When the 193Ir Mössbauer spectrum of Co2RhIr (space group I-4m2) is calculated with DFT (r2SCAN), the isomer shift against Ir metal (Ir) is 0.81 mm/s.
We ran r²SCAN+rVV10 on Rb2Sr2US6 (space group C2/m, no. 12) and found that its quadrupole coupling size (Sr) is 25.4 MHz, its highest NQR line (Sr) is 4.23 MHz, its field gradient Vzz (U) is 4.48 ×10²¹ V/m² and its field gradient's asymmetry (U) is 0.01.
When CoNi2Li (space group P4/mmm, no. 123) is calculated with MS2, the energy of formation is 0.1 eV per atom.
We ran hybrid DFT (HSE06) on the (V_{Ga} + F_{i}) complex in wurtzite GaN (remark: v_Ga–F_i can rearrange into a lower defect) and found that its net spin moment (charge -1) is 1 μB and its net spin moment (charge -2) is 0 μB.
When a (100) slab of CoP2 (space group P21/c, no. 14) (outermost layer P, subsurface Co) is calculated with DFT (r2SCAN), the work function is 5.2 eV.
When Cu2PdO4 (space group P-1) is calculated with DFT (r2SCAN), the net moment is 0.0 μB per atom.
When TaVSe4 (space group C2/m) is calculated with r²SCAN+rVV10, the sizes of spin moments (with spin-orbit coupling, V) is 1.58 μB.
We ran DFT (r2SCAN) on NaSr4SiS4 (space group I-4, no. 82) and found that its energy of formation is -1.9 eV per atom.
When NiPtCuGa (space group Pmmm, no. 47) is calculated with DFT (r2SCAN), the calculated band gap with spin-orbit coupling is 0.00 eV.
We ran r²SCAN+rVV10 on SrLaSe2 (space group P4/mmm) and found that its bulk modulus is 61 GPa.
When C17H14NOP (space group P-1) is calculated with r²SCAN+rVV10, the energy above hull is 213 meV/atom, the cohesive energy is 5.19 eV/atom and the density is 1.37 g/cm³.
We ran HSE06 + SOC on negative charge carriers (e⁻) in CuP3O8 (space group C2/m, no. 12) and found that its highest power factor over relaxation time (with a coefficient of at least 100 microvolt per K, 300 K) is 3.6 ×10¹⁰ W/(m K² s) and its highest power factor over relaxation time (with a coefficient of at least 100 microvolt per K, 600 K) is 13 ×10¹⁰ W/(m K² s).
When a-La–Al–Zr–Hf–O (27.2 at.% La, 5.8 at.% Al, 3.9 at.% Zr, 1.9 at.% Hf and 61.2 at.% O) is calculated with r²SCAN+rVV10 (remark: a learned potential made the glass; this method failed its lab check; its conductivities tend to be low), the Allen-Feldman thermal conductivity at 300 K is 0.750 W/(m K) and the thermal diffusivity at 300 K is 0.345 mm²/s.
When KTl2MoCl6 (space group R-3m) is calculated with r²SCAN+U+rVV10, the volume is 32 Å³ per atom.
We ran r²SCAN+rVV10 on the tetragonal Pt2Si (100)/cubic perovskite RbCaF3 (100) interface and found that its shortest distance across is 1.74 Å and its interface dipole is 1.66 eV.
When electrons in Cs2Hg3Ge2S8 (space group P-1) is calculated with r²SCAN + SOC, the Seebeck coefficient at 900 K (doping 1e+18 per cm³) is -563 μV/K, the Seebeck coefficient at 900 K (doping 1e+19 per cm³) is -368 μV/K, the Seebeck coefficient at 900 K (doping 1e+20 per cm³) is -198 μV/K and the Seebeck coefficient at 900 K (doping 1e+21 per cm³) is -77 μV/K.
We ran DFT (r2SCAN) on ordered Mg0.5Zn0.5S (space group P3m1, no. 156) (remark: signs depend on the cell's orientation) and found that its Pockels coefficient (r22) is 1.42 pm/V, its Pockels coefficient (r13) is -0.37 pm/V, its Pockels coefficient (r51) is -0.25 pm/V and its Pockels coefficient (r33) is 0.15 pm/V.
We ran DFT (r2SCAN) on TiFe3Co4 (space group Pmmm) and found that its field gradient Vzz (Ti) is -0.35 ×10²¹ V/m², its field gradient's asymmetry (Ti) is 0.64, its quadrupole coupling size (Ti) is 2.10 MHz and its highest NQR line (Ti) is 0.430 MHz.
We ran DFT (r2SCAN) on K6Na14MgTl18 (space group Pm-3, no. 200) and found that its electron density of states mass is 1.0 m_e, its effective density of conduction states at 300 K is 2.6e+19 per cm³, its distance to the next conduction band is 0.00 eV, its hole mass is 0.56 m_e, its hole density of states mass is 1.6 m_e and its effective density of valence states at 300 K is 5e+19 per cm³.
We ran r²SCAN+rVV10 on the (010) surface of Ge2Sb2Te5 (space group Cm) (ending in Ge2Sb2Te5 over Ge2Sb2Te5) and found that its surface energy is 0.3 J/m².
When a (112) slab of Y2Ir2Al (space group Immm, no. 71) is calculated with DFT (r2SCAN), the surface energy is 1.4 J/m².
We ran r²SCAN+U on Ni2GeF8 (space group C2/m, no. 12) and found that its elastic constant (C44) is 29.1 GPa, its elastic constant (C55) is 20.8 GPa, its elastic constant (C66) is 24.3 GPa, its elastic constant (C15) is 17.7 GPa, its elastic constant (C25) is -2.3 GPa and its elastic constant (C35) is 1.5 GPa.
When SrLaMnWO6 (space group I-4, no. 82) is calculated with r²SCAN+U shifted to the HSE06 gap, the refractive index at 589 nm (across c) is 2.34 and the refractive index at 589 nm (along c) is 2.46.
We ran DFT (r2SCAN) on Sr2CaIrO6 (space group Fm-3m, no. 225) and found that its energy of formation is -2.3 eV per atom.
We ran r²SCAN + SOC on valence-band holes in Ba3Te2Se (space group Immm, no. 71) and found that its highest power factor over relaxation time (with a coefficient of at least 100 microvolt per K, 300 K) is 7.3 ×10¹⁰ W/(m K² s).
When ordered Hg0.6Mg0.4S0.8Se0.2 (space group Imm2, no. 44) is calculated with r²SCAN-L (remark: doubtful: it includes the strain energy of another functional's geometry), the energy of formation is -0.6 eV per atom.
We ran DFT-PBEsol on YN (space group P63/mmc, no. 194) (shear strain of +4.5% between the [1-100] and [11-20] directions) (remark: doubtful) and found that its mean electronic relative permittivity is 7.661 and its long-wavelength refractive index (mean over directions) is 2.768.
When In on Ge's site next to N on Ge's site in diamond-cubic Ge (space group Fd-3m) is calculated with hybrid DFT (HSE06), the transition level above valence band (0/-1) is 0.64 eV and the transition level below conduction band (0/-1) is 0.11 eV.
We ran DFT (r2SCAN) on Sc3Au4In (space group P4/mmm) and found that its mean interband ε2 from 800 to 2500 nm is 33.
When CuMg2(AsO4)2 (space group P-1, no. 2) is calculated with hybrid DFT (HSE06), the sizes of the largest moments within atomic spheres (Cu) is 0.76 μB.
We ran vdW-DF2 on Rb2Ra2SO2 (space group C2/m, no. 12) and found that its calculated band gap is 0.7 eV.
When the (11-20) surface of MgLaPdAg (space group R3m) (9.3 Å film) is calculated with hybrid DFT (HSE06) (remark: doubtful: it includes the strain energy of another functional's geometry), the surface energy is 0.9 J/m².